Simulation summary

GGA-PBEsol gives L12 Ni$_3$Fe a unit cell volume (4 atoms) of 42.43 Å³.
r²SCAN predicts that tetragonal HfSc$_2$Ru$_2$Ga in I4/mmm has a cell volume V (24 atoms) of 412.3 Å³.
HSE gives trigonal SrRuFeO$_6$ in P312 a cell volume (9 atoms) of 117.2 Å³.
r2SCAN+rVV10 predicts that Ag4Se in P-3m1 has a unit cell volume (Z = 1) of 90.70 Å³ and a volume per atom of 18.14 Å³.
PET-OMat-S (machine-learned potential) gives α-cristobalite-like CO2 in P41212 a unit cell volume of 93.92 Å³ and a number of formula units Z of 4.
MACE-MPA-0 (machine-learned potential) predicts that rhombohedral Sc$_4$RhNi$_2$Ga in R$\bar{3}$m has a volume of the unit cell (hexagonal axes) of 406.4 Å³, a number of atoms in the cell of 24 and a volume per atom of 16.93 Å³.
GGA-PBE predicts that orthorhombic Li$_3$Ag$_2$F$_5$ in Immm has a unit cell volume of 241.6 Å³ and a number of atoms in the cell of 20.
r²SCAN gives trigonal In$_2$Al$_4$P$_3$As$_3$ in P3m1 a volume of the conventional unit cell (Z = 1) of 280.8 Å³.
r²SCAN gives monoclinic Si$_{12}$O$_{23}$ in C2 a conventional cell volume (Z = 4) of 2129 Å³ and a volume per atom of 15.21 Å³.
LDA predicts that rhombohedral TlRhSe$_2$ in R$\bar{3}$m has a unit cell volume (hexagonal axes, 12 atoms) of 261.3 Å³ and a volume per atom of 21.78 Å³.
r²SCAN gives In2Si2O7 in C2/m a conventional cell volume (22 atoms) of 263.8 Å³ and a volume per atom of 11.99 Å³.
r2SCAN+rVV10 gives TlTaNiS3 in Cmcm a cell volume V (24 atoms) of 459.8 Å³ and a volume per atom of 19.16 Å³.